First-principles data

compound; space group; system; functional; remark; result
monoclinic PdGeS3; C2/m; sulfur vacancy (V_S), Wyckoff position 4i (0.42, 0, 0.71); HSE06; -; "charge-state transition level (0/1-) referenced to the VBM 1.79 eV; charge-state transition level (0/1-) under the CBM 0.44 eV; charge-state transition level (1-/2-) referenced to the VBM 2.17 eV; charge-state transition level (1-/2-) under the CBM 0.05 eV"
orthorhombic Zn3MgO4; Pmn21; aluminum-on-zinc substitution (Al_Zn), 2a (0, 0.83, 0.5); r²SCAN with HSE06 band edges; further charges may be stable; "charge-state transition level (1+/0) referenced to the VBM 3.15 eV; charge-state transition level (1+/0) under the CBM 0.06 eV"
monoclinic W2BaTeO9; P21; tellurium-on-barium antisite (Te_Ba); r²SCAN with HSE06 band edges; further charges may be stable; "charge-state transition level (4+/2+) referenced to the VBM 0.75 eV; charge-state transition level (4+/2+) under the CBM 3.86 eV"
orthorhombic Sb4Se3S3; Pmc21; tin-on-antimony substitution (Sn_Sb), Wyckoff site 2b, x = 0.5, y = 0.42, z = 0.94; DD-RSH-CAM; further charges may be stable; "charge-state transition level (1+/1-) referenced to the VBM 0.44 eV; charge-state transition level (1+/1-) under the CBM 1.00 eV"
monoclinic Ga2S3; Cc; S on Ga's site, site 4a at 0 0.07 0; DD-RSH-CAM; -; "charge-state transition level (3+/2+) referenced to the VBM 0.43 eV; charge-state transition level (3+/2+) under the CBM 3.09 eV; charge-state transition level (0/1-) referenced to the VBM 1.33 eV; charge-state transition level (0/1-) under the CBM 2.20 eV; charge-state transition level (1-/3-) referenced to the VBM 2.45 eV; charge-state transition level (1-/3-) under the CBM 1.08 eV"
pectolite (NaCa2Si3O9H); -; oxygen vacancy (V_O), Wyckoff position 2i (0.04, 0.99, 0.19); HSE06; further charges may be stable; "charge-state transition level (2+/0) referenced to the VBM 2.71 eV; charge-state transition level (2+/0) under the CBM 4.05 eV"
Bi10Mo3O24; C2; interstitial Bi; r²SCAN with HSE06 band edges; further charges may be stable; "charge-state transition level (1-/3-) referenced to the VBM 3.09 eV; charge-state transition level (1-/3-) under the CBM 0.72 eV"
rhombohedral Ga4CdAs4S; R3m; iron-on-gallium substitution (Fe_Ga), 3a (0, 0, 0.6); r²SCAN with HSE06 band edges; -; "charge-state transition level (0/1-) referenced to the VBM 0.52 eV; charge-state transition level (0/1-) under the CBM 0.72 eV"
tetragonal Zn2CdMg2Te5; I-4m2; lithium-on-magnesium substitution (Li_Mg); r²SCAN+rVV10 with HSE06 band edges; further charges may be stable; "charge-state transition level (0/1-) referenced to the VBM 0.20 eV; charge-state transition level (0/1-) under the CBM 2.13 eV"
monoclinic Cu2SiS3; -; silicon-on-copper antisite (Si_Cu), 4a (0, 0.09, 0); r²SCAN with HSE06 band edges; further charges may be stable; "charge-state transition level (3+/1+) referenced to the VBM 0.36 eV; charge-state transition level (3+/1+) under the CBM 2.09 eV; charge-state transition level (1+/1-) referenced to the VBM 1.44 eV; charge-state transition level (1+/1-) under the CBM 1.02 eV"
orthorhombic Nb3LiO8; Cmcm; nickel-on-lithium substitution (Ni_Li); r²SCAN with HSE06 band edges; further charges may be stable; "charge-state transition level (3+/2+) referenced to the VBM 0.67 eV; charge-state transition level (3+/2+) under the CBM 3.48 eV; charge-state transition level (2+/1+) referenced to the VBM 1.26 eV; charge-state transition level (2+/1+) under the CBM 2.89 eV; charge-state transition level (1+/0) referenced to the VBM 3.32 eV; charge-state transition level (1+/0) under the CBM 0.83 eV"
Ir2S3; Pbcn; Cl on S's site, site 8d at 0.15 0.11 0.39; r²SCAN with HSE06 band edges; further charges may be stable; "charge-state transition level (1+/0) referenced to the VBM 1.62 eV; charge-state transition level (1+/0) under the CBM 0.16 eV"
antipolar orthorhombic ZrO2; -; oxygen interstitial (O_i); DD-RSH-CAM; -; "charge-state transition level (0/2-) referenced to the VBM 3.06 eV; charge-state transition level (0/2-) under the CBM 3.24 eV"
cubic La2O3; -; zirconium-on-lanthanum substitution (Zr_La), 8a (0, 0, 0); HSE06; -; "charge-state transition level (1+/0) referenced to the VBM 4.49 eV; charge-state transition level (1+/0) under the CBM 0.45 eV"
2H-WSe2; P63/mmc; iron-on-tungsten substitution (Fe_W); r²SCAN+rVV10 with HSE06 band edges; -; "charge-state transition level (2-/3-) referenced to the VBM 1.50 eV; charge-state transition level (2-/3-) under the CBM 0.00 eV"
corundum (Al2O3); -; oxygen–silicon complex (O_i–Si_Al); r2SCAN; -; "charge-state transition level (2+/1+) referenced to the VBM 0.15 eV; charge-state transition level (1+/1-) referenced to the VBM 3.07 eV; charge-state transition level (1-/3-) referenced to the VBM 6.60 eV"
triclinic TiCa4N4; P-1; oxygen-on-nitrogen substitution (O_N), Wyckoff position 2i (0.12, 0.17, 0.57); r²SCAN with HSE06 band edges; -; "charge-state transition level (1+/0) referenced to the VBM 2.24 eV; charge-state transition level (1+/0) under the CBM 0.24 eV"
monoclinic InCdAgS3; Cm; hydrogen interstitial (H_i); HSE06; -; "charge-state transition level (1+/0) referenced to the VBM 1.23 eV; charge-state transition level (1+/0) under the CBM 0.02 eV"
TeSe5; C2; Br on Se's site, site 4c at 0.11 0.61 0.34; HSE06; -; "charge-state transition level (1+/0) referenced to the VBM 0.76 eV; charge-state transition level (1+/0) under the CBM 0.62 eV; charge-state transition level (0/1-) referenced to the VBM 0.96 eV; charge-state transition level (0/1-) under the CBM 0.42 eV"
AgCd2GaSe4; I-42m; Co on Ga's site; r²SCAN+rVV10 with HSE06 band edges; -; "charge-state transition level (0/1-) referenced to the VBM 0.59 eV; charge-state transition level (0/1-) under the CBM 0.86 eV"
Li2Pt(IO3)6; P3; interstitial Pt; DD-RSH-CAM; further charges may be stable; "charge-state transition level (4+/3+) referenced to the VBM 1.17 eV; charge-state transition level (4+/3+) under the CBM 3.73 eV; charge-state transition level (3+/2+) referenced to the VBM 1.81 eV; charge-state transition level (3+/2+) under the CBM 3.10 eV; charge-state transition level (2+/1+) referenced to the VBM 2.77 eV; charge-state transition level (2+/1+) under the CBM 2.14 eV"
Nb9O21(PO4); I-4; O vacancy, site 8g at 0.18 0.78 0.02; DD-RSH-CAM; "further charges may be stable; By its imaginary polar vibration the perfect crystal would distort at 0 K, and these numbers are for the undistorted form"; "charge-state transition level (2+/1+) referenced to the VBM 4.79 eV; charge-state transition level (2+/1+) under the CBM 0.00 eV; charge-state transition level (1+/0) referenced to the VBM 4.79 eV; charge-state transition level (1+/0) under the CBM 0.00 eV"
Ag2ZnSnTe4; I-4; Zn on Sn's site; r²SCAN+rVV10 with HSE06 band edges; further charges may be stable; "charge-state transition level (0/1-) referenced to the VBM 0.03 eV; charge-state transition level (0/1-) under the CBM 0.85 eV; charge-state transition level (1-/2-) referenced to the VBM 0.29 eV; charge-state transition level (1-/2-) under the CBM 0.59 eV"
anatase TiO2; I41/amd; Y on Ti's site; HSE06; the host may rearrange around Y_Ti(+1); "charge-state transition level (1+/0) referenced to the VBM 0.85 eV; charge-state transition level (1+/0) under the CBM 2.79 eV"
orthorhombic ZrSr2O4; Pbam; zirconium-on-strontium antisite (Zr_Sr); DD-RSH-CAM; further charges may be stable; "charge-state transition level (2+/1+) referenced to the VBM 5.73 eV; charge-state transition level (2+/1+) under the CBM 0.82 eV; charge-state transition level (1+/0) referenced to the VBM 5.87 eV; charge-state transition level (1+/0) under the CBM 0.68 eV"
monoclinic Mo4Y2O15; P21/c; hydrogen interstitial (H_i); DD-RSH-CAM; further charges may be stable; "charge-state transition level (1+/0) referenced to the VBM 4.37 eV; charge-state transition level (1+/0) under the CBM 2.26 eV"
tetragonal MgAs4; P41212; tin-on-arsenic substitution (Sn_As), Wyckoff site 8b, x = 0.07, y = 0.68, z = 0.8; r²SCAN with HSE06 band edges; -; "charge-state transition level (0/1-) referenced to the VBM 0.34 eV; charge-state transition level (0/1-) under the CBM 1.14 eV"
monoclinic MgCaSi2O6; C2/c; oxygen vacancy (V_O), at (0.13, 0.1, 0.69), Wyckoff 8f; HSE06; further charges may be stable; "charge-state transition level (2+/0) referenced to the VBM 3.69 eV; charge-state transition level (2+/0) under the CBM 2.81 eV"
10H-ZnS; P63mc; zinc-on-sulfur antisite (Zn_S), 2a (0, 0, 0.28); r²SCAN with HSE06 band edges; -; "charge-state transition level (2+/1+) referenced to the VBM 1.74 eV; charge-state transition level (2+/1+) under the CBM 1.64 eV; charge-state transition level (1+/0) referenced to the VBM 1.96 eV; charge-state transition level (1+/0) under the CBM 1.42 eV; charge-state transition level (0/1-) referenced to the VBM 2.89 eV; charge-state transition level (0/1-) under the CBM 0.49 eV"
rhombohedral In6TeO12; R-3; magnesium-on-indium substitution (Mg_In); HSE06; -; "charge-state transition level (2+/1+) referenced to the VBM 0.73 eV; charge-state transition level (2+/1+) under the CBM 2.14 eV; charge-state transition level (1+/1-) referenced to the VBM 1.01 eV; charge-state transition level (1+/1-) under the CBM 1.86 eV"
monoclinic Ga2Si2O7; P21/c; silicon-on-gallium antisite (Si_Ga); DD-RSH-CAM; further charges may be stable; "charge-state transition level (1+/0) referenced to the VBM 6.90 eV; charge-state transition level (1+/0) under the CBM 1.12 eV"
YScO2Se; P21/m; F on Se's site; r²SCAN with HSE06 band edges; -; "charge-state transition level (1+/0) referenced to the VBM 2.58 eV; charge-state transition level (1+/0) under the CBM 0.67 eV"